- cubic SrS(100) on top of cubic PbS(100): r2SCAN+rVV10 with HSE06 band edges hole barrier from SrS into PbS -1.70 eV
- P4/nmm SnO(001) on Pm-3m SrZrO3(100): r2SCAN+rVV10 with HSE06 band edges hole barrier from SnO into SrZrO3 1.88 eV, electron barrier from SrZrO3 into SnO -2.72 eV
- monoclinic BiO2(100) on top of orthorhombic LaInO3(110): r2SCAN+rVV10 with HSE06 band edges hole barrier from BiO2 into LaInO3 0.23 eV, electron barrier from LaInO3 into BiO2 -1.81 eV
- kesterite Cu2ZnSnS4(100) on top of zinc-blende BeTe(100): r2SCAN+rVV10 with HSE06 band edges hole barrier from Cu2ZnSnS4 into BeTe -0.341 eV, electron barrier from BeTe into Cu2ZnSnS4 -1.40 eV
- hexagonal GaN(10-10) on top of 6H SiC(0001)A, lattice match 2: r2SCAN+rVV10 (remark: this method missed its lab check) hole barrier from GaN into SiC -0.69 eV, electron barrier from SiC into GaN -0.73 eV
- orthorhombic BaCO3(101) on top of trigonal Rb2PtC2(10-10): r2SCAN+rVV10 with HSE06 band edges hole barrier from BaCO3 into Rb2PtC2 -3.32 eV, electron barrier from Rb2PtC2 into BaCO3 1.46 eV
- cubic Si(110) on top of rhombohedral KNdTe2(10-14): r2SCAN+rVV10 with HSE06 band edges (remark: 4f levels left out) hole barrier from Si into KNdTe2 -0.0875 eV, electron barrier from KNdTe2 into Si -0.561 eV
- monoclinic AlNbO4(001) on top of orthorhombic KCuO2(110): r2SCAN+rVV10 with HSE06 band edges hole barrier from AlNbO4 into KCuO2 -0.828 eV, electron barrier from KCuO2 into AlNbO4 1.34 eV
- defect chalcopyrite ZnAl2Se4(100) on top of palmierite-type Ba3P2O8(01-15): r2SCAN+rVV10 with HSE06 band edges hole barrier from ZnAl2Se4 into Ba3P2O8 -0.22 eV, electron barrier from Ba3P2O8 into ZnAl2Se4 -4.05 eV
- tetragonal CuBSe2(110) on top of orthorhombic Ba2ZnAs2(110): r2SCAN+rVV10 with HSE06 band edges hole barrier from CuBSe2 into Ba2ZnAs2 -1.11 eV, electron barrier from Ba2ZnAs2 into CuBSe2 0.12 eV
- cubic CoO(100) on top of orthorhombic BaGeO3(001): r2SCAN+rVV10 with HSE06 band edges hole barrier from CoO into BaGeO3 3.14 eV, electron barrier from BaGeO3 into CoO 1.24 eV
- rhombohedral YOF(0001) on top of tetragonal SmSF(001): r2SCAN+rVV10 with HSE06 band edges (remark: 4f levels left out) hole barrier from YOF into SmSF -1.82 eV, electron barrier from SmSF into YOF 2.81 eV
- TiSi2-type RuAl2(001) on top of trigonal HfS2(0001): r2SCAN+rVV10 with HSE06 band edges hole barrier from RuAl2 into HfS2 1.71 eV, electron barrier from HfS2 into RuAl2 0.455 eV
- TiO2(112) (I4_1/amd) on top of tetragonal Ba2TiSi2O8(100): r2SCAN+rVV10 with HSE06 band edges hole barrier from TiO2 into Ba2TiSi2O8 1.26 eV, electron barrier from Ba2TiSi2O8 into TiO2 -1.01 eV
- I4/mmm Ca4Bi2O(001) on I4/mmm Ca4Sb2O(001): r2SCAN+rVV10 with HSE06 band edges hole barrier from Ca4Bi2O into Ca4Sb2O 0.638 eV, electron barrier from Ca4Sb2O into Ca4Bi2O 0.197 eV
- orthorhombic Y3TaO7(110) on top of cubic CeO2(111): r2SCAN+rVV10 with HSE06 band edges hole barrier from Y3TaO7 into CeO2 -0.20 eV, electron barrier from CeO2 into Y3TaO7 1.39 eV
- tetragonal InGaAs2(100) [zincblende (110)] on top of tetragonal BaTiO3(100): r2SCAN+rVV10 with HSE06 band edges hole barrier from InGaAs2 into BaTiO3 2.56 eV, electron barrier from BaTiO3 into InGaAs2 -0.17 eV
- trigonal CaSb2O6(10-11) on top of cubic Ge(111): r2SCAN+rVV10 with HSE06 band edges hole barrier from CaSb2O6 into Ge -3.83 eV, electron barrier from Ge into CaSb2O6 0.299 eV
- cubic SrZrO3(110) on top of tetragonal CuInSe2(101), lattice match 2: r2SCAN+rVV10 with HSE06 band edges hole barrier from SrZrO3 into CuInSe2 -2.97 eV, electron barrier from CuInSe2 into SrZrO3 1.14 eV
- trigonal MgCl2(0001) on top of α-GaGeTe(0001): r2SCAN+rVV10 with HSE06 band edges hole barrier from MgCl2 into GaGeTe -4.34 eV, electron barrier from GaGeTe into MgCl2 1.86 eV
- cubic NaCl(100) on top of β-SiB3(110): r2SCAN+rVV10 with HSE06 band edges hole barrier from NaCl into SiB3 -4.03 eV, electron barrier from SiB3 into NaCl 0.471 eV
- SiO2(101) (I-42d) on top of cubic GaN(110): r2SCAN+rVV10 with HSE06 band edges hole barrier from SiO2 into GaN -1.92 eV, electron barrier from GaN into SiO2 2.90 eV [experiment: the interface of GaN with SiO2: valence band offset 2 eV (GaN's edge is the higher, plasma oxidation of Si, XPS), conduction band offset 3.6 eV (SiO2's edge is the higher, MBE film, in situ XPS/UPS)]
- F-43m LiAlSi(110) on P-4m2 HgCdTe2(100) [zincblende (110)]: r2SCAN+rVV10 with HSE06 band edges hole barrier from LiAlSi into HgCdTe2 0.88 eV, electron barrier from HgCdTe2 into LiAlSi 0.91 eV
- tetragonal InGaSb2(100) [zincblende (110)] on top of hexagonal CuI(10-10): r2SCAN+rVV10 with HSE06 band edges hole barrier from InGaSb2 into CuI 0.70 eV, electron barrier from CuI into InGaSb2 -1.78 eV
- trigonal SrMg2N2(0001) on top of B1 NaI(100): r2SCAN+rVV10 with HSE06 band edges hole barrier from SrMg2N2 into NaI 2.18 eV, electron barrier from NaI into SrMg2N2 0.66 eV
- cubic PbS(100) on top of sulvanite-type Cu3TaTe4(100): r2SCAN+rVV10 with HSE06 band edges hole barrier from PbS into Cu3TaTe4 0.20 eV
- hexagonal InN(10-10) on top of tetragonal MgF2(101): r2SCAN+rVV10 with HSE06 band edges hole barrier from InN into MgF2 4.40 eV, electron barrier from MgF2 into InN -4.55 eV
- hexagonal Nd2O3(0001) on top of orthorhombic Ag2GeS3(010): r2SCAN+rVV10 with HSE06 band edges (remark: 4f levels left out) hole barrier from Nd2O3 into Ag2GeS3 -1.60 eV, electron barrier from Ag2GeS3 into Nd2O3 2.05 eV
- monoclinic ScNbO4(010) on top of orthorhombic BeSiN2(010): r2SCAN+rVV10 with HSE06 band edges hole barrier from ScNbO4 into BeSiN2 -0.82 eV, electron barrier from BeSiN2 into ScNbO4 -2.18 eV
- orthorhombic CaBr2(110) on top of orthorhombic Gd3NbO7(111): r2SCAN+rVV10 with HSE06 band edges (remark: 4f levels left out) hole barrier from CaBr2 into Gd3NbO7 0.881 eV, electron barrier from Gd3NbO7 into CaBr2 2.51 eV
- F-43m NbFeSb(110) on F-43m ZnSe(110): r2SCAN+rVV10 with HSE06 band edges hole barrier from NbFeSb into ZnSe 1.81 eV, electron barrier from ZnSe into NbFeSb 0.73 eV
- R-3c Al2O3(0001) on R-3 MgPdF6(0001), fit 2: r2SCAN+rVV10 with HSE06 band edges hole barrier from Al2O3 into MgPdF6 2.16 eV, electron barrier from MgPdF6 into Al2O3 6.12 eV